Computed values

[r2SCAN + spin-orbit coupling] Zn₂Sn₂Sb₃P (C2, No. 5), CB electrons (remark: The undoped crystal's own electrons and holes change the coefficient by 10 μV/K or more up to 10¹⁹ per cm³ at 600 K and up to 10¹⁹ at 900 K, and the second set's often at heavier doping and lower temperature too. Those values hang on the gap, and on giving electrons and holes the same relaxation time. r2SCAN usually makes a gap too narrow. HSE06 gives these bands a gap of 0.55 eV): thermoelectric power at 600 K and a carrier density of 1e+18 cm⁻³ = -190 uV/K, thermoelectric power at 600 K and a carrier density of 1e+19 cm⁻³ = -244 uV/K, thermoelectric power at 600 K and a carrier density of 1e+20 cm⁻³ = -120 uV/K